| Compound | Space group | Functional | Enthalpy of formation [eV per atom] |
|---|---|---|---|
| SrLaCoSbO6 | R3 | r²SCAN+U | -2.56 |